First-principles data

orthorhombic AuAs₃ in No. 25; r2SCAN meta-GGA; unit cell volume (4 atoms) 79.96 Å³
orthorhombic Ga₂B₃As₃Sb₂ in No. 44; r2SCAN+D4; unit cell volume (Z = 2) 374.6 Å³
tetragonal Pd₃FeAg₂ in No. 123; DFT (PBEsol) (remark: doubtful: it relaxed to a cell whose proportions differ from the given one's by over 8%); unit cell volume 88.71 Å³; number of formula units Z 1
trigonal TiMoSSe₃ in No. 156; vdW-DF3-opt2; unit cell volume (Z = 1) 122.1 Å³
tetragonal MnPt₆Ni₅ in No. 123; PET-OMat-S (machine-learned potential); unit cell volume 159.1 Å³; number of formula units Z 1; volume per atom 13.26 Å³
trigonal HgZn₅S₃Se₃ in No. 156; Stillinger-Weber (force field); unit cell volume (Z = 1) 267.0 Å³
orthorhombic K₂Pu₂F₇ in No. 65; r2SCAN meta-GGA; unit cell volume (Z = 2) 414.3 Å³
trigonal Ti₂NiF₉ in No. 164; HSE06 hybrid DFT (remark: doubtful); unit cell volume (Z = 1) 175.3 Å³; volume per atom 14.61 Å³
triclinic CdTaVO₆ in No. 2; PBE+U; unit cell volume (Z = 2) 236.0 Å³; volume per atom 13.11 Å³
C19H18O in Cc; r2SCAN+rVV10; unit cell volume (Z = 4) 1379 Å³
rhombohedral Pb₅Ge₂Si₃ in No. 160; PET-OMAD-S (machine-learned potential); unit cell volume (hexagonal axes, 30 atoms) 831.5 Å³; volume per atom 27.72 Å³
rhombohedral cesium cyanide in No. 160; DFT-LDA; unit cell volume (hexagonal axes) 200.9 Å³; number of formula units Z 3